| Compound | Symmetry | Functional | Remark | Result |
|---|---|---|---|---|
| orthorhombic TaMo2 | Fmmm | PBEsol | - | cell volume 191.8 Å³; number of atoms in the cell 12 |
| AuLiTe4 | P2/c | MACE-MPA-0 (machine-learned potential) | - | cell volume (Z = 2) 362.2 Å³ |
| orthorhombic Ag | Cmcm | PBE | - | cell volume (4 atoms) 75.06 Å³; volume per atom 18.76 Å³ |
| LiK2F6 | P-62m | PBEsol | - | cell volume (9 atoms) 125.4 Å³ |
| rhombohedral RbCrS2 | R3m | SevenNet-l3i5 (machine-learned potential) | - | cell volume (hexagonal axes, Z = 3) 263.0 Å³; volume per atom 21.92 Å³ |
| monoclinic Cl | P2_1/c | HSE06+D3(BJ) | doubtful: it relaxed to a cell whose proportions differ from the given one's by over 8% | cell volume 116.8 Å³; number of atoms in the cell 4; volume per atom 29.20 Å³ |
| orthorhombic RuNi3 | Pmmn | LDA | - | cell volume (Z = 2) 86.63 Å³; volume per atom 10.83 Å³ |
| Bi5Se8 | F-43m | r2SCAN+rVV10 | - | cell volume (Z = 4) 1715 Å³ |
| monoclinic ordered Ta0.4Nb0.6N | Cm | PBE | - | cell volume (20 atoms) 218.8 Å³ |
| orthorhombic Ca2Zn4Si3Ge | Amm2 | r2SCAN | - | cell volume 363.8 Å³; number of formula units Z 2 |
| Ruddlesden-Popper Ba2SnO4 | - | r2SCAN | - | cell volume (Z = 2) 230.3 Å³ |
| tetragonal ordered Hf0.5Ti2.5WZn2 | I4/mmm | PBEsol | - | cell volume (24 atoms) 376.0 Å³ |
| A15 Mo3Si | - | MS2 | - | cell volume 115.8 Å³; number of atoms in the cell 8; volume per atom 14.47 Å³ |
| tetragonal PdNi2Al3 | P4/mmm | r2SCAN | - | cell volume (6 atoms) 75.44 Å³ |
| ilmenite-type MgSiO3 | - | PBE | - | cell volume (hexagonal axes, 30 atoms) 272.1 Å³ |
| RbO3Cl | R3m | MACE-MPA-0 (machine-learned potential) | doubtful: it relaxed to a cell whose proportions differ from the given one's by over 8% | cell volume (hexagonal axes, Z = 3) 298.8 Å³; volume per atom 19.92 Å³ |
| hexagonal Y8NiIn3 | P6_3mc | r2SCAN | - | cell volume 660.7 Å³; number of formula units Z 2 |
| monoclinic W10O29 | P2/m | r2SCAN+U+rVV10 | - | cell volume 1072 Å³; number of atoms in the cell 78 |
| tetragonal Ir4Ga3Al | P4/mmm | HSE06 | - | cell volume 109.4 Å³; number of formula units Z 1 |
| monoclinic La3Pt4Ge2 | C2/m | PBEsol | - | cell volume (18 atoms) 397.2 Å³ |
| tetragonal PbGa2 | I4/mmm | BEEF-vdW | - | cell volume (Z = 2) 147.7 Å³ |
| tetragonal BaIr2GaSn | P4/nmm | MACE-MPA-0 (machine-learned potential) | - | cell volume (10 atoms) 222.7 Å³; volume per atom 22.27 Å³ |
| MnRhTe | F-43m | HSE06 | - | cell volume 232.6 Å³; number of formula units Z 4 |
| hexagonal CSi3 | P-6m2 | PBEsol | - | cell volume (8 atoms) 116.0 Å³ |
| hexagonal Y2CS | P6_3/mmc | HSE06 | - | cell volume (Z = 4) 304.0 Å³; volume per atom 19.00 Å³ |
| cubic LiBa2IrO6 | Fm-3m | r2SCAN | - | cell volume (40 atoms) 530.0 Å³ |
| orthorhombic Sn2Ge3Si3 | Amm2 | SCAN+rVV10 | - | cell volume 387.3 Å³; number of formula units Z 2 |
| orthorhombic ordered In0.75Al0.25P0.5As0.5 | Cmm2 | PET-OMat-S (machine-learned potential) | - | cell volume 421.6 Å³; number of atoms in the cell 16 |
| hcp V | P63/mmc | PBEsol | - | cell volume 26.64 Å³; number of atoms in the cell 2 |
| tetragonal Tl2PbBi | P4mm | r2SCAN | - | cell volume 127.5 Å³; number of atoms in the cell 4; volume per atom 31.87 Å³ |
| NbMoMgC | P-3m1 | MS0 | - | cell volume 120.9 Å³; number of atoms in the cell 8 |
| tetragonal HoNi2Si3 | I4/mmm | r2SCAN | - | cell volume (Z = 4) 355.9 Å³ |